First-principles data

DFT-r2SCAN predicts that rhombohedral strontium hexafluorosilicate (space group #166) has a static dielectric constant of 8.
DFT-PBEsol gives orthorhombic ordered Sn$_{0.5}$Ge$_{0.5}$O$_2$ (space group #65) (remark: doubtful) a static dielectric constant of 14.
r²SCAN+rVV10 predicts that monoclinic barium squarate (space group #12) has a static dielectric constant of 7.
DFT-r2SCAN predicts that orthorhombic lanthanum(III) tungstate (space group #60) has a static dielectric constant of 7.
DFT-PBEsol predicts that orthorhombic titanium orthosilicate (space group #65) (remark: doubtful) has a static dielectric constant of 103. In the lab, Ti0.5Si0.5O2 (alloy) shows a static permittivity of 23 (sol-gel film calcined at 600 C, 0.5 kHz to 13 MHz, approximate).
DFT-r2SCAN predicts that LuGeF7 (space group P212121) has a static dielectric constant of 7.
DFT-r2SCAN gives tetragonal Na$_2$MgSnS$_4$ (sodium magnesium tin sulfide) (space group #121) a static dielectric constant of 6.
DFT-PBEsol predicts that trigonal MgCdZnTe$_3$ (magnesium cadmium zinc telluride) (space group #156) (remark: doubtful) has a static dielectric constant of 11.
r²SCAN+D4 gives orthorhombic boron nitride (space group #38) a static dielectric constant of 6. Experiment gives BN (cubic) a static permittivity of 7.1 (polycrystal, 298 K, hot-pressed compact of crystallites, infrared reflectivity oscillator analysis).
DFT-r2SCAN predicts that monoclinic metaboric acid (space group #9) has a static dielectric constant of 6. Experimentally, HBO2 (HBO2-II, P21/c) has a static permittivity of 4.21 (ceramic, microwave frequency, 94.7% dense, cold sintered at 120 °C).
r²SCAN+rVV10 gives monoclinic Pb$_2$OS (space group #11) a static dielectric constant of 36.
DFT-r2SCAN gives CaCl2-type calcium bromide a static dielectric constant of 7.
DFT-PBEsol predicts that calcite calcium carbonate has a static dielectric constant of 9. When CaCO3 (R-3c) is measured, the static permittivity is 8 (calcite, typical rounded value, at MHz to GHz).
DFT-r2SCAN predicts that orthorhombic Na$_2$BeZnP$_2$ (sodium beryllium zinc phosphide) (space group #72) has a static dielectric constant of 14.
r²SCAN+rVV10 predicts that tetragonal LiAu$_2$P (lithium gold phosphide) (space group #141) has a static dielectric constant of 16.
r²SCAN+rVV10 predicts that Cs2Ni3Se4 (space group Fmmm) has a static dielectric constant of 9.
DFT (LDA) gives wurtzite aluminum antimonide (remark: doubtful) a static dielectric constant of 13. Experimentally, AlSb (F-43m) has a static permittivity of 11 (300 K).
DFT-r2SCAN predicts that SrAl2O4 (space group P21) has a static dielectric constant of 9.
DFT-PBEsol predicts that rhombohedral ordered ZnS$_{0.5}$Se$_{0.5}$ (space group #160) (+1.6% strain along [0001], no Poisson relaxation) has a static dielectric constant of 10.
r²SCAN+rVV10 gives CsBa2GeS4Cl (space group P21/c) a static dielectric constant of 10.
DFT-PBEsol predicts that trigonal ordered In$_{0.25}$Al$_{0.75}$N (space group #156) (at a pressure of 5 GPa) has a static dielectric constant of 9.
r²SCAN+rVV10 gives cubic K$_3$CuI$_4$ (potassium copper iodide) (space group #217) a static dielectric constant of 6.
DFT-PBE gives orthorhombic TiGeO$_4$ (space group #30) a static dielectric constant of 28.
DFT (LDA) predicts that orthorhombic Al$_3$P$_2$As (space group #44) (+1.6% (001) biaxial strain) has a static dielectric constant of 11.